Computed values

According to r²SCAN+U, schafarzikite (FeSb2O4) has a cell volume V (Z = 4) of 447.2 Å³.
At the DFT-r2SCAN level, the Cs-Na compound CsNa2 (I4_1/amd, #141) shows a unit cell volume (12 atoms) of 798.1 Å³.
At the DFT-r2SCAN level, ThRhP (thorium rhodium phosphide) (P-6m2, #187) shows a unit cell volume (3 atoms) of 59.13 Å³.
According to PET-MAD-S 1.6 (machine-learned potential), orthorhombic PtSi (Pnma, #62) has a unit-cell volume of 121.2 Å³, a number of formula units Z of 4 and a volume per atom of 15.15 Å³.
According to GFN1-xTB (tight binding), Ga3ScO6 (gallium scandium oxide) (R-3, #148) has a cell volume V (hexagonal axes) of 615.5 Å³ and a number of atoms in the cell of 60.
At the DFT-r2SCAN level, IrF4 (iridium fluoride) (Fdd2, #43) shows a cell volume V (40 atoms) of 512.0 Å³.
At the r²SCAN+rVV10 level, Tl2AcScTe4 (P2/m) shows a cell volume of 284.1 Å³ and a number of formula units Z of 1.
According to PET-OMat-S (machine-learned potential), KAuC2 (potassium gold carbide) (P4/mmm, #123) has a unit cell volume (4 atoms) of 98.99 Å³.
At the HSE06+D3(BJ) level, HfNbSn2S4Se4 (P-1, #2) shows a unit cell volume (Z = 1) of 270.1 Å³.
According to DFT-r2SCAN, the Sc-Pd-Zn-Ga compound ScPd2ZnGa2 (P-3m1, #164) has a volume of the conventional unit cell of 96.18 Å³ and a number of formula units Z of 1.
According to DFT-PBEsol, the Rh-Cu-Al compound RhCu2Al (P4/mmm, #123) has a volume of the conventional unit cell of 49.64 Å³ and a number of formula units Z of 1.
At the PET-OMat-S (machine-learned potential) level, the Y-U-Bi compound Y3UBi4 (Pm-3m, #221) shows a cell volume (8 atoms) of 256.9 Å³.
At the DFT (LDA) level, GaAlInBP4 (Pm) shows a unit cell volume (Z = 1) of 147.5 Å³.
At the MACE-MPA-0 (machine-learned potential) level, In2GaSb3 (indium gallium antimonide) (P-3m1, #164) shows a unit cell volume (6 atoms) of 162.1 Å³ and a volume per atom of 27.02 Å³.
At the DFT-HSE06 level, the Ti-Ag compound Ti2Ag3 (Cmcm, #63) shows a volume of the unit cell (20 atoms) of 344.2 Å³.
At the r²SCAN+rVV10 level, TlAgCd2Te3 (thallium silver cadmium telluride) (R3m, #160) shows a conventional cell volume (hexagonal axes) of 679.1 Å³ and a number of formula units Z of 3.
According to DFT-r2SCAN, the Nb-Pd-Pt-Au compound Nb7Pd4Pt12Au4 (C2/m, #12) has a unit cell volume of 861.3 Å³, a number of formula units Z of 2 and a volume per atom of 15.95 Å³.
At the DFT-r2SCAN level, LaNi2Si2 (I4/mmm) shows a conventional cell volume (Z = 2) of 162.3 Å³ and a volume per atom of 16.23 Å³.
According to DFT-r2SCAN, BaRhO6Cl (P312) (remark: doubtful: two programs disagree under PBEsol) has a cell volume V (Z = 1) of 123.2 Å³.
According to DFT-r2SCAN, Ca4SnP (calcium tin phosphide) (P4/mmm, #123) has a conventional cell volume of 185.2 Å³ and a number of atoms in the cell of 6.
According to DFT-r2SCAN, the V-Au compound VAu5 (Amm2, #38) (remark: doubtful) has a unit cell volume (12 atoms) of 206.9 Å³.
At the r²SCAN+U level, Na5Co2F12 (P-1) shows a unit cell volume of 235.6 Å³ and a number of formula units Z of 1.
According to DFT-PBEsol, Mn2OsC6As6 (P-31m, #162) has a volume of the unit cell (15 atoms) of 299.4 Å³ and a volume per atom of 19.96 Å³.
According to DFT-PBE, MnFeAs (manganese iron arsenide) (P-62m, #189) has a unit cell volume of 117.4 Å³ and a number of atoms in the cell of 9.